Formula; Space group; Method; Compression modulus [GPa]
BaCuMgF7; P21/c; r2SCAN meta-GGA; 67
Cr3W(PO4)6; P1; r²SCAN+U; 62
Hf2ZnN; P63/mmc; DFT (PBEsol); 154
DyCl3; Cmcm; r²SCAN+rVV10; 32
ZrOTe; P4/nmm; r²SCAN+rVV10; 56
Cu4ZnAl; P3m1; r2SCAN meta-GGA; 144
Li2FeAlO4; P2/m; r²SCAN+U; 143
Mo2IrAg2Pt3; Pmm2; DFT (PBEsol); 258